Computed values

| Formula | Symmetry | System | Method | Remark | Result |
|---|---|---|---|---|---|
| hexagonal Li₂O (lithium oxide) | P6₃/mmc | (112̄2) face | DFT (r2SCAN) | perhaps lowered by a distortion | surface energy σ 0.19 J m⁻² |
| As2O5 | P41212 | Cr on As's site, site 4a at 0.72 0.72 0 | r2SCAN with HSE06 band edges | - | E_ZPL (hole capture, initial charge 0) 1.90 eV; relaxation energy E_rel (hole capture, initial charge 0) 0.93 eV; average phonon energy for hole capture in charge state 0 84 meV; S (Huang–Rhys, lower bound) for h⁺ capture at q = 0 11.1; classical hole capture barrier from the configuration coordinate diagram (initial charge 0) 0.25 eV; Eem (radiative h⁺ capture, initial charge 0) 0.97 eV |
| P-3m1 Ta2C(01-11) on R-3m KLuS2(10-14) | - | - | r2SCAN+rVV10 | - | shortest nearest-neighbor distance across the interface 2.59 angstrom; interface dipole 1.70 eV |
| P4̄m2 AlInP₂(112) [zincblende (110)] on an I4̄2d ZnSiAs₂(110) substrate, coincidence cell 3 | - | - | r2SCAN+rVV10 | - | interface separation work (W_sep) 1.87 J m⁻²; distance between the closest film and substrate atoms 2.27 angstrom; interface dipole -0.16 eV |
| Zn4FeSe5 | R3m | - | DFT (r2SCAN) | - | average spin moment per Fe atom including induced moments 3.81 μ_B |
| monoclinic MgV₂(PO₄)₂ | C2/c | - | r2SCAN+U | - | electron effective mass for density of states calculations 1.5 m_0; Nc at 300 K 4.5e+19 cm⁻³; energy separation to the next conduction band of the same spin 0.00 eV; hole DOS effective mass 20 m_0; effective valence band density of states (300 K) 2.2e+21 cm⁻³; energy offset ΔE to the next same-spin valence band 0.00 eV |
| Sr2CoCuN | P4/mmm | - | DFT (r2SCAN) | - | small-sphere absorption in water over the 400–700 nm range 22 μm²/μm³; small-sphere absorption in water over the 700–1350 nm range 10 μm²/μm³ |
| Ni4IrPt4 | I4/mmm | - | DFT (r2SCAN) | - | Ni 3d PDOS at EF (states/eV/Ni atom) 1.07; Ir 5d PDOS at EF (states/eV/Ir atom) 0.90; Pt 5d PDOS at EF (states/eV/Pt atom) 0.57 |
| Mo2IrRh5 | Amm2 | neutral Mo-on-Rh antisite (site 2 of 3), 32-atom cell | r2SCAN+SOC | - | electronic density of states near the Fermi level (within about 0.4 eV) 0.707 states/eV per atom |
| tetragonal Sn₅SSe₄ | I4/mmm | - | DFT (PBEsol) | - | wavenumber of the lowest-lying optical phonon at the Brillouin zone centre (negative if imaginary) -40.90 cm^-1 |
| orthorhombic Ca₂LaZn₄ | Immm | - | DFT (r2SCAN) | - | average Bader charge of Ca 1.31 e; average Bader charge of La 1.38 e; average Bader charge of Zn -1.00 e |
| orthorhombic LaAuInGa₂ | Imm2 | - | DFT (r2SCAN) | - | number of electrons in occupied 5s states per In atom 1.0; In 5s-band center vs. EF (occupied states) -6.07 eV; number of electrons in occupied 5p states per In atom 2.1; In 5p-band center vs. EF (occupied states) -3.50 eV; number of electrons in occupied 4s states per Ga atom 1.1; Ga 4s-band center vs. EF (occupied states) -6.48 eV |
| monoclinic Mg₂CdSe₃ | Cc | Cd antisite on the Se site (Cd_Se), site 4a at 0.37 0.09 0.12, in the growth that favours it most | r2SCAN+rVV10 with HSE06 band edges | - | defect formation energy at the valence band maximum (q = +4) -0.32 eV; defect formation energy at the valence band maximum (q = +3) -0.49 eV; defect formation energy at the valence band maximum (q = +2) -0.48 eV; defect formation energy at the valence band maximum (q = +1) 1.27 eV; defect formation energy at the valence band maximum (q = 0) 3.08 eV; defect formation energy at the valence band maximum (q = -1) 6.19 eV |
| monoclinic La₅V₂O₁₂ | C2 | - | PBEsol+U | - | static dielectric constant ε0 22.6 |
| monoclinic ZrTeSeS(101̄) | P2₁/m | Te-terminated, with S beneath | r2SCAN+rVV10 | - | direction-averaged surface stress (tensile positive) 0.2 N/m |
| rhombohedral NaBS₂ (sodium metathioborate) | R3̄c | (101̄1) face, S-terminated, with BS beneath | DFT (r2SCAN) | - | surface energy σ 0.18 J m⁻² |